Calculated properties

Calculations on monoclinic SrZr₂N₂Br₄ [P2₁/m] with r2SCAN+rVV10 yield a cell volume V of 477.5 Å³, a number of formula units Z of 2 and a volume per atom of 26.53 Å³. Calculations on tetragonal Ag₄CuAu₃Sb₄ [I4̄2m] with PBEsol yield a unit cell volume of 481.5 Å³ and a number of atoms in the cell of 24. With PET-OMAD-S (machine-learned potential), we obtain for orthorhombic LaCuPdAu [Pmmm] a unit-cell volume of 77.24 Å³ and a number of atoms in the cell of 4. Calculations on lonsdaleite (C) [P6₃/mmc] with rSCAN yield a unit cell volume of 22.53 Å³ and a number of atoms in the cell of 4. Calculations on CsRbAu2Cl2F4 [Cm] with PET-MAD-S 1.6 (machine-learned potential) yield a unit-cell volume of 507.2 Å³ and a number of atoms in the cell of 20. With r2SCAN+rVV10, we obtain for tetragonal TlHoTe₄ [P4/nbm] a cell volume V (12 atoms) of 391.1 Å³. Calculations on monoclinic FeCoNi [C2/m] with LDA yield a unit cell volume of 120.0 Å³ and a number of formula units Z of 4. With EAM (force field), we obtain for tetragonal Pd₂AuMg [P4₂/mmc] a unit cell volume of 271.4 Å³, a number of formula units Z of 4 and a volume per atom of 16.96 Å³.